* SrFeBi$_2$O$_6$ (strontium iron bismuth oxide) (R3, no. 146), +1% axial strain in the [0001] direction: B1WC magnetization M 0.40 Bohr magnetons per atom
* RaEuTa$_2$O$_7$ (radium europium tantalum oxide) (Immm, no. 71): r2SCAN magnetization M 0.00 Bohr magnetons per atom
* Fe-Co-In compound FeCo$_4$In$_5$ (P4/mmm, no. 123): v2-sregTM magnetization M 0.44 Bohr magnetons per atom
* Co-Zn-Ga compound CoZn$_2$Ga (Pmmn, no. 59): r2SCAN magnetization M 0.00 Bohr magnetons per atom
* MnSbSe$_4$ (C2/m, no. 12): r²SCAN+rVV10 magnetization M 0.00 Bohr magnetons per atom
* In-Pb-Bi compound InPbBi (I4$_1$md, no. 109): r²SCAN+rVV10 magnetization M 0.00 Bohr magnetons per atom
* TiV$_2$Sb (titanium vanadium antimonide) (P4$_2$/mmc, no. 131): r2SCAN magnetization M 0.00 Bohr magnetons per atom
* Ag$_2$Te$_4$O$_{11}$ (P-1, no. 2): HSE06 magnetization M 0.00 Bohr magnetons per atom
* GdP$_5$ (gadolinium phosphide) (P2$_1$/m, no. 11): r2SCAN magnetization M 0.00 Bohr magnetons per atom
* La3TiAl2O9 (P-3m1): EV93 magnetization M 0.07 Bohr magnetons per atom
* CuSiO$_3$ (Pmma, no. 51), -1.5% axial strain in the [010] direction: rMS-RPBEl (remark: not the ground state) magnetization M 0.20 Bohr magnetons per atom
* Sc$_4$V$_2$In$_3$N$_3$ (scandium vanadium indium nitride) (C2/c, no. 15): r2SCAN magnetization M 0.00 Bohr magnetons per atom
* Sr$_2$Fe$_3$O$_5$ (strontium iron oxide) (Cmmm, no. 65), in the unit cell of Sr$_2$Cu$_3$O$_5$: r2SCAN magnetization M 1.12 Bohr magnetons per atom
* Mg8Al16Ge8PN31 (Cm): r²SCANh magnetization M 0.00 Bohr magnetons per atom
* Mg3BiSb (P3m1): HSE06 magnetization M 0.00 Bohr magnetons per atom
* CaMgNi4 (F-43m): r2SCAN magnetization M 0.23 Bohr magnetons per atom